Calculated properties

| Compound | Symmetry | Method | Result |
|---|---|---|---|
| VNi7 | Fm-3m | DFT (r2SCAN) | 3d-projected electron count per V site in the occupied bands 3.9; centre of gravity of the occupied V 3d states with respect to the Fermi energy -2.86 eV; 3d-projected electron count per Ni site in the occupied bands 8.8; centre of gravity of the occupied Ni 3d states with respect to the Fermi energy -2.33 eV |
| C6H10N8O8Zn3 | P2_1/c, no. 14 | r²SCAN+rVV10 | 2p-projected electron count per N site in the occupied bands 3.4; occupied N 2p band center relative to the valence band maximum -4.25 eV; 1s-projected electron count per H site in the occupied bands 0.5; occupied H 1s band center relative to the valence band maximum -5.79 eV |
| La2PtAg | P2_1/m, no. 11 | DFT (r2SCAN) | 4d-projected electron count per Ag site in the occupied bands 9.7; centre of gravity of the occupied Ag 4d states with respect to the Fermi energy -5.44 eV |
| PdSi3As2 | P1, no. 1 | DFT (r2SCAN) | 4d-projected electron count per Pd site in the occupied bands 9.1; centre of gravity of the occupied Pd 4d states with respect to the Fermi energy -4.31 eV; 3p-projected electron count per Si site in the occupied bands 2.6; centre of gravity of the occupied Si 3p states with respect to the Fermi energy -3.87 eV; 4s-projected electron count per As site in the occupied bands 1.6; centre of gravity of the occupied As 4s states with respect to the Fermi energy -11.36 eV |
| Ba2AgSb | Fm-3m | r²SCAN+rVV10 | 5p-projected electron count per Sb site in the occupied bands 4.8; occupied Sb 5p band center relative to the valence band maximum -1.69 eV |
| Na3TeO3F3 | R3, no. 146 | DFT (r2SCAN) | 2p-projected electron count per F site in the occupied bands 5.7; occupied F 2p band center relative to the valence band maximum -3.75 eV |
| Ca2PbCuF8 | P-1, no. 2 | r²SCAN+U | 2p-projected electron count per F site in the occupied bands 5.7; occupied F 2p band center relative to the valence band maximum -3.03 eV |
| Mg5Ga3 | I4/mcm, no. 140 | DFT (r2SCAN) | 4s-projected electron count per Ga site in the occupied bands 1.6; centre of gravity of the occupied Ga 4s states with respect to the Fermi energy -6.25 eV; 4p-projected electron count per Ga site in the occupied bands 3.3; centre of gravity of the occupied Ga 4p states with respect to the Fermi energy -2.56 eV |
| KCuCrSe2S | P21/m | DFT (r2SCAN) | 3p-projected electron count per K site in the occupied bands 6.0; centre of gravity of the occupied K 3p states with respect to the Fermi energy -13.91 eV; 3d-projected electron count per Cu site in the occupied bands 9.6; centre of gravity of the occupied Cu 3d states with respect to the Fermi energy -2.55 eV; 3d-projected electron count per Cr site in the occupied bands 4.7; centre of gravity of the occupied Cr 3d states with respect to the Fermi energy -2.08 eV |
| Ca3Ga2Si4 | C2/m, no. 12 | DFT (r2SCAN) | 4s-projected electron count per Ga site in the occupied bands 1.1; centre of gravity of the occupied Ga 4s states with respect to the Fermi energy -8.06 eV; 4p-projected electron count per Ga site in the occupied bands 2.7; centre of gravity of the occupied Ga 4p states with respect to the Fermi energy -3.68 eV; 3p-projected electron count per Si site in the occupied bands 3.3; centre of gravity of the occupied Si 3p states with respect to the Fermi energy -3.82 eV |
| HfMnNiAl5 | I4mm, no. 107 | DFT (r2SCAN) | 5d-projected electron count per Hf site in the occupied bands 3.6; centre of gravity of the occupied Hf 5d states with respect to the Fermi energy -2.55 eV; 3d-projected electron count per Mn site in the occupied bands 5.9; centre of gravity of the occupied Mn 3d states with respect to the Fermi energy -2.71 eV; 3d-projected electron count per Ni site in the occupied bands 8.9; centre of gravity of the occupied Ni 3d states with respect to the Fermi energy -2.38 eV |
| Sr6(Te2O6)(TeO3)2Br4 | C2/m, no. 12 | DFT (r2SCAN) | 2p-projected electron count per O site in the occupied bands 5.1; occupied O 2p band center relative to the valence band maximum -2.16 eV |
| Cs4AsH | C2/c, no. 15 | r²SCAN+rVV10 | 1s-projected electron count per H site in the occupied bands 1.6; occupied H 1s band center relative to the valence band maximum -2.29 eV |
| Sr2Au7Sb | P-4m2, no. 115 | DFT (r2SCAN) | 5d-projected electron count per Au site in the occupied bands 9.8; centre of gravity of the occupied Au 5d states with respect to the Fermi energy -4.43 eV; 5s-projected electron count per Sb site in the occupied bands 1.8; centre of gravity of the occupied Sb 5s states with respect to the Fermi energy -9.45 eV; 5p-projected electron count per Sb site in the occupied bands 3.8; centre of gravity of the occupied Sb 5p states with respect to the Fermi energy -3.47 eV |
| YAuGa | P6_3/mmc, no. 194 | DFT (r2SCAN) | 4p-projected electron count per Ga site in the occupied bands 2.6; centre of gravity of the occupied Ga 4p states with respect to the Fermi energy -2.62 eV |
| BaCrPdAs2 | I-4m2, no. 119 | DFT (r2SCAN) | 4s-projected electron count per As site in the occupied bands 1.7; centre of gravity of the occupied As 4s states with respect to the Fermi energy -11.26 eV; 4p-projected electron count per As site in the occupied bands 4.1; centre of gravity of the occupied As 4p states with respect to the Fermi energy -3.28 eV |
| La3Pt4Al2 | C2/m, no. 12 | DFT (r2SCAN) | 5d-projected electron count per La site in the occupied bands 2.1; centre of gravity of the occupied La 5d states with respect to the Fermi energy -2.59 eV; 4f-projected electron count per La site in the occupied bands 0.2; centre of gravity of the occupied La 4f states with respect to the Fermi energy -2.30 eV; 5d-projected electron count per Pt site in the occupied bands 9.0; centre of gravity of the occupied Pt 5d states with respect to the Fermi energy -3.65 eV |
| 6H-Ba3Cr2MoO9 | - | r²SCAN+U | 5p-projected electron count per Ba site in the occupied bands 5.9; occupied Ba 5p band center relative to the valence band maximum -11.22 eV; 3d-projected electron count per Cr site in the occupied bands 4.1; occupied Cr 3d band center relative to the valence band maximum -2.18 eV; 4d-projected electron count per Mo site in the occupied bands 3.4; occupied Mo 4d band center relative to the valence band maximum -5.22 eV |
| NbBS | P-3m1, no. 164 | r²SCAN+rVV10 | 4d-projected electron count per Nb site in the occupied bands 4.1; 2p-projected electron count per B site in the occupied bands 2.5; 3p-projected electron count per S site in the occupied bands 4.3; centre of gravity of the occupied S 3p states with respect to the Fermi energy -3.43 eV |
| C19H16ClRh | C2, no. 5 | r²SCAN+rVV10 | 4d-projected electron count per Rh site in the occupied bands 7.9; occupied Rh 4d band center relative to the valence band maximum -1.56 eV; 2p-projected electron count per C site in the occupied bands 3.1; 1s-projected electron count per H site in the occupied bands 0.7; occupied H 1s band center relative to the valence band maximum -6.42 eV; 3p-projected electron count per Cl site in the occupied bands 5.5 |
| YbNi2Ge | P6_3/mmc, no. 194 | DFT (r2SCAN) | 5d-projected electron count per Yb site in the occupied bands 1.9; centre of gravity of the occupied Yb 5d states with respect to the Fermi energy -3.47 eV; 4f-projected electron count per Yb site in the occupied bands 13.7; centre of gravity of the occupied Yb 4f states with respect to the Fermi energy -0.28 eV; 3d-projected electron count per Ni site in the occupied bands 8.9; centre of gravity of the occupied Ni 3d states with respect to the Fermi energy -2.00 eV |
| La3IrSn3 | C2/m, no. 12 | DFT (r2SCAN) | 5s-projected electron count per Sn site in the occupied bands 1.4; centre of gravity of the occupied Sn 5s states with respect to the Fermi energy -7.43 eV; 5p-projected electron count per Sn site in the occupied bands 2.7; centre of gravity of the occupied Sn 5p states with respect to the Fermi energy -2.27 eV |
| C16H28Cu4I4N4O2S2 | P-1, no. 2 | r²SCAN+rVV10 | 2p-projected electron count per C site in the occupied bands 2.8; occupied C 2p band center relative to the valence band maximum -6.64 eV; 2p-projected electron count per O site in the occupied bands 4.7; occupied O 2p band center relative to the valence band maximum -4.16 eV; 3p-projected electron count per S site in the occupied bands 3.9; occupied S 3p band center relative to the valence band maximum -4.94 eV |
| C6H4CuNO2 | Fdd2, no. 43 | r²SCAN+rVV10 | 2p-projected electron count per N site in the occupied bands 3.2; occupied N 2p band center relative to the valence band maximum -6.26 eV; 1s-projected electron count per H site in the occupied bands 0.6; occupied H 1s band center relative to the valence band maximum -7.25 eV; 3d-projected electron count per Cu site in the occupied bands 9.6; occupied Cu 3d band center relative to the valence band maximum -1.52 eV |
| K3PmSm2O6 | C2/m | DFT (r2SCAN) | 2p-projected electron count per O site in the occupied bands 5.0; occupied O 2p band center relative to the valence band maximum -0.94 eV |
| Ca3Ga3Ge3O14 | P321, no. 150 | DFT (r2SCAN) | 4s-projected electron count per Ga site in the occupied bands 0.5; centre of gravity of the occupied Ga 4s states with respect to the Fermi energy -5.45 eV; 4p-projected electron count per Ga site in the occupied bands 0.8; centre of gravity of the occupied Ga 4p states with respect to the Fermi energy -3.29 eV; 4s-projected electron count per Ge site in the occupied bands 0.6; centre of gravity of the occupied Ge 4s states with respect to the Fermi energy -6.75 eV |
| CoRu4Ir | Amm2, no. 38 | DFT (r2SCAN) | 3d-projected electron count per Co site in the occupied bands 7.7; centre of gravity of the occupied Co 3d states with respect to the Fermi energy -2.57 eV; 4d-projected electron count per Ru site in the occupied bands 7.2; centre of gravity of the occupied Ru 4d states with respect to the Fermi energy -3.33 eV; 5d-projected electron count per Ir site in the occupied bands 7.8; centre of gravity of the occupied Ir 5d states with respect to the Fermi energy -4.03 eV |
| (NH4)2NaGaF6 | Fm-3m | DFT (r2SCAN) | 1s-projected electron count per H site in the occupied bands 0.4; occupied H 1s band center relative to the valence band maximum -5.56 eV; 2p-projected electron count per F site in the occupied bands 5.7; occupied F 2p band center relative to the valence band maximum -0.95 eV |
| PtCrTiO6 | P4_2nm, no. 102 | DFT (r2SCAN) | 5d-projected electron count per Pt site in the occupied bands 7.5; centre of gravity of the occupied Pt 5d states with respect to the Fermi energy -4.47 eV; 3d-projected electron count per Cr site in the occupied bands 4.0; centre of gravity of the occupied Cr 3d states with respect to the Fermi energy -3.26 eV; 3d-projected electron count per Ti site in the occupied bands 1.9; centre of gravity of the occupied Ti 3d states with respect to the Fermi energy -4.48 eV |
| NpH3F9 | Cc | r²SCAN+rVV10 | 6d-projected electron count per Np site in the occupied bands 1.3; occupied Np 6d band center relative to the valence band maximum -3.78 eV; 5f-projected electron count per Np site in the occupied bands 3.4; occupied Np 5f band center relative to the valence band maximum -2.11 eV; 1s-projected electron count per H site in the occupied bands 0.3; occupied H 1s band center relative to the valence band maximum -6.42 eV |
| Ni5CuSb2 | I4/mmm, no. 139 | DFT (r2SCAN) | 5p-projected electron count per Sb site in the occupied bands 3.6; centre of gravity of the occupied Sb 5p states with respect to the Fermi energy -5.32 eV |
| TlBiP2S6 | P2_1, no. 4 | DFT (r2SCAN) | 3p-projected electron count per P site in the occupied bands 2.9; 3p-projected electron count per S site in the occupied bands 4.5; occupied S 3p band center relative to the valence band maximum -2.33 eV |